Computed values

[DFT-r2SCAN] cubic BaFeO3 [Pm-3m], (211) surface (remark: on (211), N next to Ba and Fe, H to O): adsorption energy ΔE_ads of NH3 dissociated into neighboring fragments, calculated with r2SCAN = -0.70 eV